compound, symmetry, theory, result
cubic Zn₃P₂, "Pn3̄m, #224", PBE, unit cell volume (Z = 2) 186.1 Å³
tetragonal MgHgPb₂As₄, "I4̄, #82", r2SCAN+rVV10, unit cell volume 467.5 Å³; number of formula units Z 2